{"formula": "trigonal Al3GaB2As6", "sg": "P3m1, no. 156", "xc": "DFT-PBEsol", "unit cell volume [Å³]": 236.5, "number of formula units Z": 1}
{"formula": "orthorhombic Ag2Te3", "sg": "Immm, no. 71", "xc": "DFT-PBEsol", "unit cell volume (Z = 2) [Å³]": 276.2, "volume per atom [Å³]": 27.62}
{"formula": "W6C5", "sg": "C2/m", "xc": "PET-OMAD-S (machine-learned potential)", "unit cell volume [Å³]": 236.4, "number of formula units Z": 2}
{"formula": "Nb3WCrSiB2", "sg": "Fmm2", "xc": "DFT (LDA)", "unit cell volume [Å³]": 800.6, "number of atoms in the cell": 64}